{"compound": "rhombohedral Zr2Mo3Ir intermetallic", "space_group": "R-3m", "method": "r2SCAN+SOC", "density of states within about 0.2 eV of the Fermi level [states/eV per atom]": 0.704}
{"compound": "monoclinic ordered Ba0.25Sr0.25Ca0.5Te", "space_group": "P2/m", "system": "evaluated at temperature T = 600 K", "method": "r2SCAN+rVV10", "lattice thermal conductivity (a) [W/(m K)]": 2.3, "lattice thermal conductivity (b) [W/(m K)]": 2.4, "lattice thermal conductivity (c) [W/(m K)]": 2.3}
{"compound": "orthorhombic Ni5Zn3 intermetallic", "space_group": "Cmmm", "method": "DFT-r2SCAN", "nearest neighbours (Ni–Zn) [Å]": 2.44, "nearest neighbours (Ni–Ni) [Å]": 2.48}
{"compound": "cubic Cu2RhGa intermetallic", "space_group": "F-43m", "method": "DFT-r2SCAN", "volume [Å³/atom]": 12.7}
{"compound": "C18H28Cl4N4O10S2Zn", "space_group": "P-1", "method": "r2SCAN+rVV10", "calculated least direct gap [eV]": 3.63}
{"compound": "glassy 30.7Nb2O5·61.4TiO2·7.8SiO2", "method": "r2SCAN+rVV10", "remark": "a learned potential made the glass; this method failed its lab check; its conductivities tend to be low", "Allen-Feldman thermal conductivity (100 K) [W/(m K)]": 0.453, "Allen-Feldman thermal conductivity (150 K) [W/(m K)]": 0.633, "Allen-Feldman thermal conductivity (200 K) [W/(m K)]": 0.763, "Allen-Feldman thermal conductivity (250 K) [W/(m K)]": 0.857, "Allen-Feldman thermal conductivity (400 K) [W/(m K)]": 1.01, "Allen-Feldman thermal conductivity (500 K) [W/(m K)]": 1.07}
{"compound": "glassy Si15As23Te62", "method": "r2SCAN+rVV10", "remark": "a learned potential made the glass", "density [g/cm³]": 4.971, "Young's modulus [GPa]": 18.891, "mean coordination": 2.567, "mean bond length [Å]": 2.602, "formation energy [eV/atom]": 0.067}
{"compound": "tetragonal La2 O2 Te1", "space_group": "I4/mmm", "method": "r2SCANh", "net moment [μB/atom]": 0.00}
{"compound": "tetragonal Al1 Ga1 O6 Te1", "space_group": "P4_2nm", "system": "evaluated at temperature T = 600 K", "method": "DFT-r2SCAN", "lattice thermal conductivity within one 100 nm grain (a) [W/(m K)]": 7.1, "lattice thermal conductivity within one 100 nm grain (b) [W/(m K)]": 7.1, "lattice thermal conductivity within one 100 nm grain (c) [W/(m K)]": 6.9}
{"compound": "cubic ScRhTe (scandium rhodium telluride)", "space_group": "F-43m", "system": "(111) face, Te-terminated, with Rh beneath", "method": "DFT-r2SCAN", "work function [eV]": 5.04}
{"compound": "monoclinic Lu2ZrO5 (lutetium zirconium oxide)", "space_group": "C2/c", "method": "DFT-r2SCAN", "calculated smallest direct gap [eV]": 4.700}
{"compound": "orthorhombic La4 O4 P3", "space_group": "Amm2", "method": "DFT-r2SCAN", "volume [Å³/atom]": 20.6}